Calculated properties

| compound | symmetry | system | theory | remark | result |
|---|---|---|---|---|---|
| Rb2CePmSe4 | P2/m | - | r²SCAN+rVV10 | 4f levels left out | energy above hull 0.0 meV/atom; density 4.96 g/cm³; net moment without the 4f moments of Pm 0.00 μB per formula unit |
| Cs2MgSnTe4(1 0 0) surface | I-42m | 9.0 Å film | PBEsol+D3(BJ) | - | surface ionization energy 5.33 eV |